First-principles data

* triclinic Be<sub>8</sub>Rb<sub>6</sub>O<sub>11</sub> [P-1, No. 2]: r2SCAN shifted to the HSE06 gap direct optical absorption onset E<sub>onset</sub> at 1 μm⁻¹ 4.76 eV, calculated absorption onset relative to the band gap 0.35 eV, direct optical absorption onset E<sub>onset</sub> at 10 μm⁻¹ 6.71 eV, direct absorption coefficient at 589 nm 0.00 per μm, maximum theoretical PV efficiency for a 0.5-micrometer-thick absorber (direct absorption only) 0.0 %
* C13H13ClN4O [P-1]: r2SCAN+rVV10 shifted to the HSE06 gap direct optical absorption onset E<sub>onset</sub> at 1 μm⁻¹ 3.59 eV, calculated absorption onset relative to the band gap 0.01 eV, direct optical absorption onset E<sub>onset</sub> at 10 μm⁻¹ 3.80 eV, direct absorption coefficient at 589 nm 0.00 per μm, maximum theoretical PV efficiency for a 0.5-micrometer-thick absorber (direct absorption only) 0.9 %
* orthorhombic Bi<sub>2</sub>FrF<sub>7</sub> [Cmmm, No. 65]: r2SCAN shifted to the HSE06 gap with spin–orbit coupling direct optical absorption onset E<sub>onset</sub> at 1 μm⁻¹ 3.95 eV, calculated absorption onset relative to the band gap 0.06 eV, direct optical absorption onset E<sub>onset</sub> at 10 μm⁻¹ 4.00 eV, direct absorption coefficient at 589 nm 0.00 per μm, maximum theoretical PV efficiency for a 0.5-micrometer-thick absorber (direct absorption only) 0.0 %
* hexagonal Al<sub>9</sub>Ga<sub>3</sub>SrO<sub>19</sub> [P6<sub>3</sub>/mmc, No. 194]: r2SCAN shifted to the HSE06 gap direct optical absorption onset E<sub>onset</sub> at 1 μm⁻¹ 5.79 eV, calculated absorption onset relative to the band gap 0.47 eV, direct optical absorption onset E<sub>onset</sub> at 10 μm⁻¹ 7.01 eV, direct absorption coefficient at 589 nm 0.00 per μm, maximum theoretical PV efficiency for a 0.5-micrometer-thick absorber (direct absorption only) 0.0 %
* monoclinic Cu<sub>2</sub>VO<sub>7</sub>P [Cm, No. 8]: r2SCAN shifted to the HSE06 gap direct optical absorption onset E<sub>onset</sub> at 1 μm⁻¹ 3.66 eV, calculated absorption onset relative to the band gap 0.06 eV, direct optical absorption onset E<sub>onset</sub> at 10 μm⁻¹ 3.93 eV, direct absorption coefficient at 589 nm 0.00 per μm, maximum theoretical PV efficiency for a 0.5-micrometer-thick absorber (direct absorption only) 0.7 %
* NaTl3Cu4Te2O12 [C2/m]: r2SCAN shifted to the HSE06 gap direct optical absorption onset E<sub>onset</sub> at 1 μm⁻¹ 3.30 eV, calculated absorption onset relative to the band gap 0.21 eV, direct optical absorption onset E<sub>onset</sub> at 10 μm⁻¹ 3.66 eV, direct absorption coefficient at 589 nm 0.00 per μm, maximum theoretical PV efficiency for a 0.5-micrometer-thick absorber (direct absorption only) 2.1 %
* monoclinic CoBa<sub>2</sub>Cl<sub>6</sub> [P2<sub>1</sub>/c, No. 14]: r2SCAN+U+rVV10 shifted to the HSE06 gap direct optical absorption onset E<sub>onset</sub> at 1 μm⁻¹ 4.47 eV, calculated absorption onset relative to the band gap 0.19 eV, direct optical absorption onset E<sub>onset</sub> at 10 μm⁻¹ 5.94 eV, direct absorption coefficient at 589 nm 0.00 per μm, maximum theoretical PV efficiency for a 0.5-micrometer-thick absorber (direct absorption only) 0.0 %
* Rb4PuF10 [P4/m]: r2SCAN shifted to the HSE06 gap direct optical absorption onset E<sub>onset</sub> at 1 μm⁻¹ 5.08 eV, calculated absorption onset relative to the band gap 1.32 eV, direct optical absorption onset E<sub>onset</sub> at 10 μm⁻¹ 5.15 eV, direct absorption coefficient at 589 nm 0.00 per μm, maximum theoretical PV efficiency for a 0.5-micrometer-thick absorber (direct absorption only) 0.1 %
* monoclinic ordered K<sub>0.5</sub>Na<sub>0.5</sub>SH [C2/m, No. 12]: r2SCAN+rVV10 shifted to the HSE06 gap direct optical absorption onset E<sub>onset</sub> at 1 μm⁻¹ 4.40 eV, calculated absorption onset relative to the band gap 0.07 eV, direct optical absorption onset E<sub>onset</sub> at 10 μm⁻¹ 5.44 eV, direct absorption coefficient at 589 nm 0.00 per μm, maximum theoretical PV efficiency for a 0.5-micrometer-thick absorber (direct absorption only) 0.0 %
* trigonal PaRbCsBr<sub>6</sub> [P-31c, No. 163]: r2SCAN+rVV10 shifted to the HSE06 gap direct optical absorption onset E<sub>onset</sub> at 1 μm⁻¹ 4.71 eV, calculated absorption onset relative to the band gap 1.33 eV, direct optical absorption onset E<sub>onset</sub> at 10 μm⁻¹ 4.86 eV, direct absorption coefficient at 589 nm 0.00 per μm, maximum theoretical PV efficiency for a 0.5-micrometer-thick absorber (direct absorption only) 0.0 %
* orthorhombic SrK<sub>2</sub>CsCl<sub>5</sub> [Immm, No. 71]: r2SCAN+rVV10 shifted to the HSE06 gap direct optical absorption onset E<sub>onset</sub> at 1 μm⁻¹ 6.16 eV, calculated absorption onset relative to the band gap 0.26 eV, direct optical absorption onset E<sub>onset</sub> at 10 μm⁻¹ 7.19 eV, direct absorption coefficient at 589 nm 0.00 per μm, maximum theoretical PV efficiency for a 0.5-micrometer-thick absorber (direct absorption only) 0.0 %
* BaNd2ZnO5 [I4/mcm]: r2SCAN shifted to the HSE06 gap (remark: 4f levels left out) direct optical absorption onset E<sub>onset</sub> at 1 μm⁻¹ 5.34 eV, calculated absorption onset relative to the band gap 0.81 eV, direct optical absorption onset E<sub>onset</sub> at 10 μm⁻¹ 5.74 eV, direct absorption coefficient at 589 nm 0.00 per μm, maximum theoretical PV efficiency for a 0.5-micrometer-thick absorber (direct absorption only) 0.0 %
* CrP2O6 [C2/c]: r2SCAN+U shifted to the HSE06 gap direct optical absorption onset E<sub>onset</sub> at 1 μm⁻¹ 4.76 eV, calculated absorption onset relative to the band gap 0.54 eV, direct optical absorption onset E<sub>onset</sub> at 10 μm⁻¹ 7.38 eV, direct absorption coefficient at 589 nm 0.00 per μm, maximum theoretical PV efficiency for a 0.5-micrometer-thick absorber (direct absorption only) 0.0 %
* C16H19FO [P21]: r2SCAN+rVV10 shifted to the HSE06 gap direct optical absorption onset E<sub>onset</sub> at 1 μm⁻¹ 4.85 eV, calculated absorption onset relative to the band gap 0.05 eV, direct optical absorption onset E<sub>onset</sub> at 10 μm⁻¹ 5.65 eV, direct absorption coefficient at 589 nm 0.00 per μm, maximum theoretical PV efficiency for a 0.5-micrometer-thick absorber (direct absorption only) 0.0 %
* tetragonal BeZnSi<sub>2</sub>N<sub>4</sub> [I-4, No. 82]: r2SCAN shifted to the HSE06 gap direct optical absorption onset E<sub>onset</sub> at 1 μm⁻¹ 5.56 eV, calculated absorption onset relative to the band gap 0.78 eV, direct optical absorption onset E<sub>onset</sub> at 10 μm⁻¹ 6.05 eV, direct absorption coefficient at 589 nm 0.00 per μm, maximum theoretical PV efficiency for a 0.5-micrometer-thick absorber (direct absorption only) 0.0 %
* rhombohedral TaCuF<sub>6</sub> [R-3, No. 148]: r2SCAN shifted to the HSE06 gap direct optical absorption onset E<sub>onset</sub> at 1 μm⁻¹ 2.85 eV, calculated absorption onset relative to the band gap 0.06 eV, direct optical absorption onset E<sub>onset</sub> at 10 μm⁻¹ 2.86 eV, direct absorption coefficient at 589 nm 0.00 per μm, maximum theoretical PV efficiency for a 0.5-micrometer-thick absorber (direct absorption only) 6.0 %